ZrTaP (space group P-62m) | r²SCAN | volume of the unit cell (Z = 3): 151.9 Å³ | volume per atom: 16.88 Å³
RuSn2 (space group I4/mcm) | r2SCAN+D3(BJ) | conventional cell volume (Z = 4): 231.3 Å³
HfGeO4 (space group Pmn21) | MACE-MPA-0 (machine-learned potential) | cell volume V (12 atoms): 219.1 Å³
Hg2CdS3 (space group Imm2) | HSE06 | unit cell volume: 309.6 Å³ | number of formula units Z: 2
Sc2ZrGe5Se (space group Pmmn) | r²SCAN | cell volume V: 337.3 Å³ | number of formula units Z: 2
Ga3AsSb2 (space group Imm2) | MACE-MPA-0 (machine-learned potential) | unit cell volume: 332.5 Å³ | number of formula units Z: 2
Cd4SSeTe2 (space group P3m1) | revPBE | conventional cell volume: 263.7 Å³ | number of atoms in the cell: 8
TlCu7In8S16 (space group I-4) | r2SCANh | unit cell volume: 1421 Å³ | number of atoms in the cell: 64
V5Pt (space group Cmmm) | optB88-vdW | unit cell volume: 162.8 Å³ | number of formula units Z: 2
Sr2CaAlO (space group P4/mmm) | r2SCAN+rVV10 | unit cell volume: 128.2 Å³ | number of formula units Z: 1
Cr3NiP4 (space group Pm) | PET-OMat-S (machine-learned potential) | volume of the unit cell (8 atoms): 98.02 Å³
W2S3Se (space group Cm) | optB88-vdW | volume of the conventional unit cell: 228.9 Å³ | number of formula units Z: 2
InAs (space group P6_3/mmc) | PBEsol+D3(BJ) | cell volume (Z = 2): 88.24 Å³
B4PAsSb2 (space group Pmm2) | HSE06 | volume of the conventional unit cell: 120.7 Å³ | number of atoms in the cell: 8
YRh2Ga2 (space group P4/nmm) | r²SCAN | volume of the unit cell (Z = 2): 177.4 Å³
Mg2Rh3Ga (space group P-3m1) | r²SCAN | unit cell volume (6 atoms): 84.84 Å³